Calculated properties

formula & symmetry & method & volume-normalised absorption cross-section of a small spherical particle in water over 400–700 nm [μm²/μm³] & volume-normalised absorption cross-section of a small spherical particle in water over 700–1350 nm [μm²/μm³] \\
\hline
Ag2 Au3 In2 & C2/m & r2SCAN & 16 & 2.3 \\